Calculated properties

At the r²SCAN+rVV10 shifted to the HSE06 gap level, monoclinic Re₂SCl₈ in C2/m shows a theoretical onset above band gap of 0.27 eV, an onset of direct absorption at 10 per μm of 1.24 eV, a direct absorption at 589 nm of 0.22 per μm and an efficiency of an ideal solar cell 0.5 μm thick by direct absorption of 16.0 %. At the r²SCAN shifted to the HSE06 gap level, orthorhombic Ba₂Ge in Pnma shows a theoretical onset above band gap of 0.08 eV, an onset of direct absorption at 10 per μm of 1.21 eV, a direct absorption at 589 nm of 59 per μm and an efficiency of an ideal solar cell 0.5 μm thick by direct absorption of 5.3 %. According to r²SCAN shifted to the HSE06 gap, Ag3OF in P21/c has a theoretical onset above band gap of 0.24 eV, an onset of direct absorption at 10 per μm of 1.56 eV, a direct absorption at 589 nm of 20 per μm and an efficiency of an ideal solar cell 0.5 μm thick by direct absorption of 24.5 %. According to r²SCAN+U shifted to the HSE06 gap, orthorhombic KNa₂CrO₄ in I222 has a theoretical onset above band gap of 0.27 eV, an onset of direct absorption at 10 per μm of 4.37 eV, a direct absorption at 589 nm of 0.00 per μm and an efficiency of an ideal solar cell 0.5 μm thick by direct absorption of 2.2 %. At the r²SCAN shifted to the HSE06 gap level, Sr4PbPt4O11 in P-1 shows a theoretical onset above band gap of 0.43 eV, an onset of direct absorption at 10 per μm of 2.78 eV, a direct absorption at 589 nm of 0.57 per μm and an efficiency of an ideal solar cell 0.5 μm thick by direct absorption of 16.6 %. According to r²SCAN+rVV10 shifted to the HSE06 gap, monoclinic Cs₂Li₂PaTe₄ in C2/m has a theoretical onset above band gap of 1.14 eV, an onset of direct absorption at 10 per μm of 3.62 eV, a direct absorption at 589 nm of 0.00 per μm and an efficiency of an ideal solar cell 0.5 μm thick by direct absorption of 5.0 %. At the r²SCAN shifted to the HSE06 gap + spin-orbit coupling level, trigonal Bi₄GeS₇ in P3̄m1 shows a theoretical onset above band gap of 0.18 eV, an onset of direct absorption at 10 per μm of 1.54 eV, a direct absorption at 589 nm of 29 per μm and an efficiency of an ideal solar cell 0.5 μm thick by direct absorption of 20.8 %. According to r²SCAN shifted to the HSE06 gap, orthorhombic SrCrPa₂O₈ in Cmmm has a theoretical onset above band gap of 0.48 eV, an onset of direct absorption at 10 per μm of 2.86 eV, a direct absorption at 589 nm of 0.00 per μm and an efficiency of an ideal solar cell 0.5 μm thick by direct absorption of 7.9 %. According to r²SCAN+U shifted to the HSE06 gap, tetragonal K₂AgNiCl₆ in I4/m has a theoretical onset above band gap of 0.33 eV, an onset of direct absorption at 10 per μm of 1.30 eV, a direct absorption at 589 nm of 22 per μm and an efficiency of an ideal solar cell 0.5 μm thick by direct absorption of 18.2 %. At the r²SCAN shifted to the HSE06 gap level, ZrTaN3 in Pnma shows a theoretical onset above band gap of 0.16 eV, an onset of direct absorption at 10 per μm of 1.23 eV, a direct absorption at 589 nm of 19 per μm and an efficiency of an ideal solar cell 0.5 μm thick by direct absorption of 11.4 %. According to r²SCAN+U shifted to the HSE06 gap, monoclinic LaBi₃Mn₄O₁₂ in Pm has a theoretical onset above band gap of 0.58 eV, an onset of direct absorption at 10 per μm of 2.64 eV, a direct absorption at 589 nm of 0.67 per μm and an efficiency of an ideal solar cell 0.5 μm thick by direct absorption of 17.6 %. According to r²SCAN shifted to the HSE06 gap, Fr2RuF6 in P-3m1 has a theoretical onset above band gap of 0.05 eV, an onset of direct absorption at 10 per μm of 6.25 eV, a direct absorption at 589 nm of 0.00 per μm and an efficiency of an ideal solar cell 0.5 μm thick by direct absorption of 2.4 %. According to r²SCAN shifted to the HSE06 gap, CmTeF in P4/nmm has a theoretical onset above band gap of 0.40 eV, an onset of direct absorption at 10 per μm of 2.23 eV, a direct absorption at 589 nm of 8.2 per μm and an efficiency of an ideal solar cell 0.5 μm thick by direct absorption of 23.4 %. At the r²SCAN+rVV10 shifted to the HSE06 gap level, KAgPo in P4/nmm shows a theoretical onset above band gap of 0.05 eV, an onset of direct absorption at 10 per μm of 2.25 eV, a direct absorption at 589 nm of 8.5 per μm and an efficiency of an ideal solar cell 0.5 μm thick by direct absorption of 24.3 %. At the r²SCAN shifted to the HSE06 gap level, hexagonal Li₁₀AuN₃ in P6̄m2 shows a theoretical onset above band gap of 0.27 eV, an onset of direct absorption at 10 per μm of 1.43 eV, a direct absorption at 589 nm of 21 per μm and an efficiency of an ideal solar cell 0.5 μm thick by direct absorption of 22.5 %. At the r²SCAN+rVV10 shifted to the HSE06 gap level, orthorhombic CsZnNpTe₃ in Cmcm shows a theoretical onset above band gap of 0.13 eV, an onset of direct absorption at 10 per μm of 2.52 eV, a direct absorption at 589 nm of 8.7 per μm and an efficiency of an ideal solar cell 0.5 μm thick by direct absorption of 27.2 %. At the r²SCAN+rVV10 shifted to the HSE06 gap level, rhombohedral CdAlSbPo in R3m shows a theoretical onset above band gap of 0.14 eV, an onset of direct absorption at 10 per μm of 2.26 eV, a direct absorption at 589 nm of 7.4 per μm and an efficiency of an ideal solar cell 0.5 μm thick by direct absorption of 25.7 %. According to r²SCAN+rVV10 shifted to the HSE06 gap, Cs2PdAs2 in Cmcm has a theoretical onset above band gap of 0.61 eV, an onset of direct absorption at 10 per μm of 2.13 eV, a direct absorption at 589 nm of 7.7 per μm and an efficiency of an ideal solar cell 0.5 μm thick by direct absorption of 15.1 %. According to r²SCAN+rVV10 shifted to the HSE06 gap, Rb2Ba6Sb5HO in I4/mcm has a theoretical onset above band gap of 0.17 eV, an onset of direct absorption at 10 per μm of 2.45 eV, a direct absorption at 589 nm of 6.4 per μm and an efficiency of an ideal solar cell 0.5 μm thick by direct absorption of 24.8 %. At the r²SCAN+rVV10 shifted to the HSE06 gap level, Ag2SiTe3 in Cc shows a theoretical onset above band gap of 0.12 eV, an onset of direct absorption at 10 per μm of 1.62 eV, a direct absorption at 589 nm of 17 per μm and an efficiency of an ideal solar cell 0.5 μm thick by direct absorption of 30.1 %. According to r²SCAN shifted to the HSE06 gap, orthorhombic Na₃AgO₂ in Ibam has a theoretical onset above band gap of 0.93 eV, an onset of direct absorption at 10 per μm of 4.03 eV, a direct absorption at 589 nm of 0.00 per μm and an efficiency of an ideal solar cell 0.5 μm thick by direct absorption of 4.4 %. According to r²SCAN+rVV10 shifted to the HSE06 gap, orthorhombic MgSnAsP in I2₁2₁2₁ has a theoretical onset above band gap of 0.08 eV, an onset of direct absorption at 10 per μm of 2.54 eV, a direct absorption at 589 nm of 3.8 per μm and an efficiency of an ideal solar cell 0.5 μm thick by direct absorption of 25.6 %. According to r²SCAN+rVV10 shifted to the HSE06 gap, monoclinic KZnCrTe₃ in P2₁/m has a theoretical onset above band gap of 0.28 eV, an onset of direct absorption at 10 per μm of 1.66 eV, a direct absorption at 589 nm of 20 per μm and an efficiency of an ideal solar cell 0.5 μm thick by direct absorption of 20.8 %. According to r²SCAN shifted to the HSE06 gap, RuSbTe in P21 has a theoretical onset above band gap of 0.19 eV, an onset of direct absorption at 10 per μm of 1.69 eV, a direct absorption at 589 nm of 24 per μm and an efficiency of an ideal solar cell 0.5 μm thick by direct absorption of 27.1 %. According to r²SCAN shifted to the HSE06 gap, trigonal Ba₃Tb₂IrO₉ in P3̄m1 (remark: 4f levels left out) has a theoretical onset above band gap of 0.25 eV, an onset of direct absorption at 10 per μm of 2.27 eV, a direct absorption at 589 nm of 0.28 per μm and an efficiency of an ideal solar cell 0.5 μm thick by direct absorption of 17.4 %. According to r²SCAN+rVV10 shifted to the HSE06 gap, tetragonal Rb₂CuBr₇ in I4/mmm has a theoretical onset above band gap of 0.00 eV, an onset of direct absorption at 10 per μm of 1.16 eV and an efficiency of an ideal solar cell 0.5 μm thick by direct absorption of 32.7 %. At the r²SCAN shifted to the HSE06 gap level, orthorhombic LuAcS₃ in Cmcm shows a theoretical onset above band gap of 1.08 eV, an onset of direct absorption at 10 per μm of 4.01 eV, a direct absorption at 589 nm of 0.00 per μm and an efficiency of an ideal solar cell 0.5 μm thick by direct absorption of 4.5 %. At the r²SCAN+U+rVV10 shifted to the HSE06 gap level, triclinic CsTlCo₂Br₈ in P1̄ shows a theoretical onset above band gap of 0.00 eV, an onset of direct absorption at 10 per μm of 1.78 eV, a direct absorption at 589 nm of 12 per μm and an efficiency of an ideal solar cell 0.5 μm thick by direct absorption of 28.7 %. According to r²SCAN shifted to the HSE06 gap, orthorhombic SrAg₂SiS₄ in I222 has a theoretical onset above band gap of 1.31 eV, an onset of direct absorption at 10 per μm of 3.63 eV, a direct absorption at 589 nm of 0.00 per μm and an efficiency of an ideal solar cell 0.5 μm thick by direct absorption of 4.2 %. At the r²SCAN+rVV10 shifted to the HSE06 gap level, rhombohedral PbSn₂I₆ in R3̄m shows a theoretical onset above band gap of 0.28 eV, an onset of direct absorption at 10 per μm of 3.24 eV, a direct absorption at 589 nm of 0.00 per μm and an efficiency of an ideal solar cell 0.5 μm thick by direct absorption of 9.1 %. According to r²SCAN shifted to the HSE06 gap, tetragonal YCuSe₂ in P4̄2₁m has a theoretical onset above band gap of 0.21 eV, an onset of direct absorption at 10 per μm of 2.84 eV, a direct absorption at 589 nm of 0.00 per μm and an efficiency of an ideal solar cell 0.5 μm thick by direct absorption of 15.6 %. According to r²SCAN+U shifted to the HSE06 gap, SrCoRhO6 in P1 has a theoretical onset above band gap of 0.07 eV, an onset of direct absorption at 10 per μm of 1.68 eV, a direct absorption at 589 nm of 33 per μm and an efficiency of an ideal solar cell 0.5 μm thick by direct absorption of 29.3 %.